Calculated properties

| Formula | Space group | Functional | Result |
|---|---|---|---|
| Ba-Cu compound Ba4Cu | #64 | optB86b-vdW | interlayer sliding barrier 5.46 meV/Å^2; interlayer sliding barrier (at the harder gap if there are two) 5.46 meV/Å^2 |
| Ni-Rh-Zn-Ga compound NiRhZnGa | #216 | r2SCAN meta-GGA | average Bader volume of Ni 12.0 Å3; average Bader volume of Rh 16.5 Å3; average Bader volume of Zn 10.6 Å3; average Bader volume of Ga 11.5 Å3 |